DFT results

DFT (r2SCAN) run on V3NiRu4 in I4/mmm finished: L* = 85, a* coordinate in CIELAB color space = 1, b* = 0.00, chroma (C*_ab) = 1
DFT (r2SCAN) run on MnRhPt₂ in P4/mmm finished: L* = 84, a* coordinate in CIELAB color space = -1, b* = 1, chroma (C*_ab) = 2
DFT (r2SCAN) run on Mg₃Ta₂Al₁₈ in Fd3̄m finished: L* = 85, a* coordinate in CIELAB color space = 2, b* = -1, chroma (C*_ab) = 2
DFT (r2SCAN) run on Y₆NSe₃S₂ in C2/m finished: L* = 73, a* coordinate in CIELAB color space = 4, b* = 35, chroma (C*_ab) = 35